SrAuO2 [C2/m, monoclinic] by r2SCAN => ΔH_f -1.69 eV/atom
TbSnGe [Cmcm, orthorhombic], V_{Tb}× defect, Tb-rich by r2SCAN => formation energy without structural relaxation 4.42 eV
Zn3GaFeO6 [R3m] by EV93 => net magnetic moment μ 0.24 μB per atom
Cs3Ca2CdCl9 [P-3m1, trigonal] by r2SCAN+rVV10 => energy separation between the two highest valence bands 0.00 eV
C15 LaOs2 [Fd-3m] by HSE06 => calculated band gap 0.00 eV [expt.: band gap = 0 eV (C15, a metal, no gap)]
orthorhombic BaNi2P4 by r2SCAN => ⟨V_Bader⟩(Ba) 23.9 Å³, ⟨V_Bader⟩(Ni) 13.3 Å³, ⟨V_Bader⟩(P) 18.1 Å³
C20H20CuN10O8 [P-1, triclinic] by HSE06 => maximum absolute site-projected moment within Cu spheres 0.76 μB
Ta4Mo3WN4 [I4mm, tetragonal] by PET-OMat-S (machine-learned potential) => V/N 12.6 A^3/atom
ZnFeTi(PO4)3 [R3c], at 300 K by r2SCAN+U => cubic-to-harmonic force ratio in percent at classical thermal displacements 13, four-phonon scattering as a percentage of all scattering of heat-carrying phonons 20, percent of lattice heat conduction due to interband phonon tunneling 37
Mg2Zn3STe4 [R3m, rhombohedral] by PBEsol => bulk elastic modulus 48 GPa
Na2LiFeH6 [P-3m1] by WC => DOS near E_F (about ±0.2 eV) 0.559 states/eV per atom, near-E_F spin polarization -100 %, maximum local spin moment 1.025 μB
CoAl3 [P6_3/mmc, hexagonal], +1.5% uniaxial strain along [0001] by MEAM (force field) => energy relative to the unstrained structure 1.755 meV/atom, applied uniaxial stress (σ > 0 for tension) 2.575 GPa
YRh3Si2 [Imma, orthorhombic] by r2SCAN+SOC (remark: The undoped crystal's own electrons and holes change the coefficient by 10 μV/K or more up to 10²¹ per cm³ at 300 K, up to 10²¹ at 600 K and up to 10²¹ at 900 K, and the second set's often at heavier doping and lower temperature too. Those values hang on the overlap, and on giving electrons and holes the same relaxation time) => undoped electrical conductivity over relaxation time along the c axis at room temperature 71 ×10¹⁸ per Ω m s, undoped electrical conductivity over relaxation time along the c axis at 600 K 75 ×10¹⁸ per Ω m s, undoped electrical conductivity over relaxation time along the c axis at 900 K 80 ×10¹⁸ per Ω m s
ordered Cd0.8Zn0.2Te [R3m, rhombohedral] by HSE06+SOC => σ/τ (undoped, 900 K) 0.0013 ×10¹⁸ per Ω m s
Ni(UO2)2(PO4)2·12H2O [P-1, triclinic] by r2SCAN+U+rVV10 => modulus of rigidity (G) 16.6 GPa, E-modulus 42.4 GPa, Poisson ratio 0.28, density 3.25 g/cm^3, bulk modulus B 31.9 GPa, A^U 2.0
KNa2O(OH) [I4mm] by r2SCAN => V/N 13.2 A^3/atom
amorphous Ta44Al26Si20Ti10 oxide by a learned potential => density 4.703 g/cm^3, atomic density (N) 67.093 atoms/nm³, average coordination number of the cations 4.729
Ba3Ga2Al2 [Immm, orthorhombic] by r2SCAN => barium 5d density of states at the Fermi energy per eV per barium atom 0.73, gallium 4s density of states at the Fermi energy per eV per gallium atom 0.018, gallium 4p density of states at the Fermi energy per eV per gallium atom 0.90, aluminum 3p density of states at the Fermi energy per eV per aluminum atom 0.65
HfNi7P2 [I4/mmm, tetragonal] by r2SCAN => hafnium 5d density of states at the Fermi energy per eV per hafnium atom 0.12, nickel 3d density of states at the Fermi energy per eV per nickel atom 0.39, phosphorus 3p density of states at the Fermi energy per eV per phosphorus atom 0.32
Ba4PtAg [C2/c] by r2SCAN+rVV10 => calculated band gap energy E_g of the free-standing monolayer 0.00 eV
PdTi6S12 [C2/m, monoclinic] by r2SCAN => Drude plasma frequency 1.46 eV, RMS Fermi velocity 2.65 ×10⁵ m/s, bulk resistivity × electron mean free path 65.8 ×10⁻¹⁶ Ω m², minimum plasma frequency 1.14 eV, ħω_p (max) 1.67 eV, best-axis ρλ 51.8 ×10⁻¹⁶ Ω m²
HfFe3Co8Ga4 [R-3m] by r2SCAN => modulus of rigidity (G) 93 GPa, E-modulus 241 GPa
Ti2Ni2GaSb [I-42d], Sb vacancy by r2SCAN with HSE06 band edges (remark: further charges may be stable) => number of unpaired electrons (q = +1) 0.00, number of unpaired electrons (q = 0) 1
RaMgPH [P3m1, trigonal], -1% biaxial strain in the (0001) plane by PET-MAD-S 1.6+D3(BJ) (machine-learned potential) => lowest optical phonon frequency at Γ (imaginary shown as negative) 107.4 cm^-1
cubic MgSe2 (100)/monoclinic TaON (11-1) interface by r2SCAN+rVV10 with HSE06 band edges => hole barrier from the film into the substrate 1.48 eV, electron barrier from the substrate into the film 1.06 eV
Tl2Bi2USe6 [C2/m, monoclinic] by r2SCAN+rVV10 shifted to the HSE06 gap => refractive index at 589 nm at 37° to the c axis 3.19, index of refraction along b at a wavelength of 589 nm 3.37, real part of the refractive index at 589 nm with the electric field 19° off the a axis 3.46
ZnAlMoO4 [Cmcm, orthorhombic] by HSE06 => maximum absolute site-projected moment within Mo spheres 1.70 μB
SrBi2Se4 [Cmcm, orthorhombic] by r2SCAN+rVV10 => distance between the nearest bismuth and selenium atoms 2.82 angstrom, distance between the nearest strontium and selenium atoms 3.02 angstrom
CoNiSi [Pnma, orthorhombic] by r2SCAN => net magnetic moment μ 0.19 μB per atom
Li2GaMnSe4 [P2/m], spins ferromagnetic by HSE06 => calculated band gap 0.00 eV
YCo4B4 [P4_2/n, tetragonal] by r2SCAN => number of 4d electrons per yttrium atom in filled states 2.0, occupied Y 4d band center relative to the Fermi level -3.77 eV, number of 3d electrons per cobalt atom in filled states 7.8, occupied Co 3d band center relative to the Fermi level -2.48 eV, number of 2p electrons per boron atom in filled states 2.6, occupied B 2p band center relative to the Fermi level -4.61 eV
β-Si3N4 [P63/m], Si vacancy by PBE0 (remark: v_Si can rearrange into a lower defect) => charge-state transition level (0/−) referenced to the VBM 1.60 eV, charge-state transition level (−/2−) referenced to the VBM 2.08 eV, charge-state transition level (2−/3−) referenced to the VBM 3.43 eV